A Ga antisite on the Ca site in Ca₅Ga₆O₁₄ (Cmc2₁, No. 36) (8b position, fractional coordinates 0.16, 0.4, 0.5, optimal growth conditions for forming the defect) was studied in r2SCAN with HSE06 band edges, where its defect formation energy E^f for a mid-gap Fermi level equals 0.52 eV.
Within r2SCAN with HSE06 band edges, O on S's site in KPt2S3 (R-3m) (in the growth that favours it most) is found to have a defect formation energy E^f for a mid-gap Fermi level of 1.76 eV.
Within r2SCAN with HSE06 band edges, a Zn antisite on the Cd site in CdZn₄S₅ (P3m1, No. 156) (Wyckoff position 1a at (0, 0, 0), chemical potentials most favourable to the defect) (remark: Its formation energy is below zero at every Fermi level, so either the crystal takes up this defect in bulk, or a competing phase that would limit it isn't listed) is found to have a defect formation energy E^f for a mid-gap Fermi level of -0.25 eV.
Within r2SCAN with HSE06 band edges, Li incorporated on the Cd sublattice in CdGeAsP (I2₁2₁2₁, No. 24) (at the allowed chemical potentials that minimize its formation energy) is found to have a defect formation energy E^f for a mid-gap Fermi level of 0.46 eV.
Within r2SCAN with HSE06 band edges, an In vacancy defect in InAlN₂ (Pmc2₁, No. 26) (equilibrated with the crystal's decomposition phases) is found to have a defect formation energy E^f for a mid-gap Fermi level of 5.99 eV.
O incorporated on the N sublattice in Y₄N₂S₃ (Pnnm, No. 58) (at the allowed chemical potentials that minimize its formation energy) was studied in r2SCAN with HSE06 band edges (remark: further charges may be stable), where its defect formation energy E^f for a mid-gap Fermi level equals -0.88 eV.
Within r2SCAN with HSE06 band edges, N vacancy in Si2(CN2)N2 (Aea2) (site 8b at 0.03 0.09 0.06, in equilibrium with the phases into which the crystal would decompose) (remark: further charges may be stable) is found to have a defect formation energy E^f for a mid-gap Fermi level of 3.75 eV.
A Bi vacancy defect in bismuth scandate (BiScO₃) (R3c, No. 161) (at the allowed chemical potentials that minimize its formation energy) was studied in r2SCAN with HSE06 band edges, where its defect formation energy E^f for a mid-gap Fermi level equals 0.58 eV.
An Ag vacancy defect in stannite Ag₂CdGeSe₄ (I-42m, No. 121) (at the allowed chemical potentials that minimize its formation energy) was studied in r2SCAN+rVV10 with HSE06 band edges, where its defect formation energy E^f for a mid-gap Fermi level equals 0.11 eV.
Within r2SCAN with HSE06 band edges, K incorporated on the Ba sublattice in Ba₂Hf₃O₈ (C2/m, No. 12) (at the allowed chemical potentials that minimize its formation energy) is found to have a defect formation energy E^f for a mid-gap Fermi level of -0.65 eV.
An Y vacancy defect in BaY₂Te₄ (Pnma, No. 62) (growth environment most conducive to this defect, lattice site 4c (0.06, 0.25, 0.39)) was studied in r2SCAN+rVV10 with HSE06 band edges (remark: further charges may be stable), where its defect formation energy E^f for a mid-gap Fermi level equals 1.68 eV.
Within r2SCAN+rVV10 with HSE06 band edges, Ni incorporated on the Mg sublattice in MgCd₂ZnSe₄ (I-4, No. 82) (at the allowed chemical potentials that minimize its formation energy) is found to have a defect formation energy E^f for a mid-gap Fermi level of 0.54 eV.
A Zn self-interstitial in KZn₄P₃ (R-3m, No. 166) (at the allowed chemical potentials that minimize its formation energy) was studied in r2SCAN with HSE06 band edges (remark: further charges may be stable), where its defect formation energy E^f for a mid-gap Fermi level equals 1.85 eV.
The H interstitial in FeAs₄ (C222₁, No. 20) (at the allowed chemical potentials that minimize its formation energy) was studied in r2SCAN with HSE06 band edges, where its defect formation energy E^f for a mid-gap Fermi level equals 1.29 eV.
A Be vacancy defect in Cd₄BeSe₅ (I-4, No. 82) (at the allowed chemical potentials that minimize its formation energy) was studied in r2SCAN+rVV10 with HSE06 band edges (remark: further charges may be stable), where its defect formation energy E^f for a mid-gap Fermi level equals 1.51 eV.
Within r2SCAN+rVV10 with HSE06 band edges, Pm incorporated on the Cd sublattice in Mg₂CdSeS₂ (Cmc2₁, No. 36) (at the allowed chemical potentials that minimize its formation energy) (remark: further charges may be stable) is found to have a defect formation energy E^f for a mid-gap Fermi level of 0.46 eV.
Within r2SCAN with HSE06 band edges, Mg incorporated on the Y sublattice in SrYF₅ (C2/c, No. 15) (at the allowed chemical potentials that minimize its formation energy) (remark: further charges may be stable) is found to have a defect formation energy E^f for a mid-gap Fermi level of -0.77 eV.
A Zr vacancy defect in Ba₂Zr₇O₁₆ (R-3, No. 148) (Wyckoff position 18f (0.0, 0.37, 0.88), at the chemical potential limit most favorable to the defect) was studied in r2SCAN with HSE06 band edges, where its defect formation energy E^f for a mid-gap Fermi level equals 2.83 eV.
A Mg self-interstitial in Mg₂(SeO₃)F₂ (Pnma, No. 62) (at the allowed chemical potentials that minimize its formation energy) was studied in r2SCAN with HSE06 band edges (remark: further charges may be stable), where its defect formation energy E^f for a mid-gap Fermi level equals 4.46 eV.
Within r2SCAN+rVV10 with HSE06 band edges, P incorporated on the S sublattice in barium disulfide (BaS₂) (C2/c, No. 15) (at the allowed chemical potentials that minimize its formation energy) is found to have a defect formation energy E^f for a mid-gap Fermi level of 3.25 eV.
P incorporated on the Si sublattice in Cu₂HgSiSe₂S₂ (Fmm2, No. 42) (at the allowed chemical potentials that minimize its formation energy) was studied in r2SCAN with HSE06 band edges, where its defect formation energy E^f for a mid-gap Fermi level equals 1.23 eV.
A Pt antisite on the Sn site in Pt₂SnS₆ (C2/m, No. 12) (at the allowed chemical potentials that minimize its formation energy) was studied in r2SCAN+rVV10 with HSE06 band edges, where its defect formation energy E^f for a mid-gap Fermi level equals 0.06 eV.
Within r2SCAN+rVV10 with HSE06 band edges, N incorporated on the O sublattice in tetragonal bismuth oxychloride (at the allowed chemical potentials that minimize its formation energy) is found to have a defect formation energy E^f for a mid-gap Fermi level of 2.20 eV.
Within r2SCAN with HSE06 band edges, a N vacancy defect in Zn₂GeSiN₄ (I-4, No. 82) (equilibrated with the crystal's decomposition phases) is found to have a defect formation energy E^f for a mid-gap Fermi level of 2.38 eV.